HSE06 run on rhombohedral Sb finished: unit cell volume (hexagonal axes, 6 atoms) = 185.2 Å³, volume per atom = 30.87 Å³
r2SCAN run on NaCl-type ScP finished: unit cell volume = 150.7 Å³, number of formula units Z = 4
revPBE0 run on Li3Nb2VCo3Al3 (Imm2) finished: unit cell volume = 300.0 Å³, number of formula units Z = 2
SevenNet-0 (machine-learned potential) run on CsMgBiH6 (P3m1) finished: unit cell volume = 169.0 Å³, number of formula units Z = 1
PET-OMat-S (machine-learned potential) run on AlBN2 (P3m1) finished: unit cell volume = 132.6 Å³, number of atoms in the cell = 16
rev-vdW-DF2 run on ordered SnSe0.625S0.375 (P1) finished: unit cell volume = 419.8 Å³, number of atoms in the cell = 16
rVV10 run on LaY2F3At6 (Cm) finished: unit cell volume = 747.6 Å³, number of formula units Z = 2
r2SCAN run on Y2HfSi (I4/mcm) finished: unit cell volume = 1698 Å³, number of atoms in the cell = 64
r2SCAN+rVV10 run on RbLiTeCl6 (P312) finished: unit cell volume = 271.2 Å³, number of atoms in the cell = 9
r2SCAN run on SrLa3Pd8 (P3m1) finished: unit cell volume (Z = 1) = 241.7 Å³
LDA+U run on BaMgBO3F (P-6) finished: unit cell volume (Z = 1) = 90.92 Å³
PBEsol run on Li3SbS4 (I4/mmm) finished: unit cell volume = 275.6 Å³, number of atoms in the cell = 16